Calculated properties

PdCu₂Al (F4̄3m, cubic) | PET-OMat-S (machine-learned potential) | lowest zone-center optical phonon frequency (negative if imaginary) 137.8 cm-1
CdHg3O4 (Pm) | r2SCAN+D3(BJ) (remark: doubtful) | lowest zone-center optical phonon frequency (negative if imaginary) 20.90 cm-1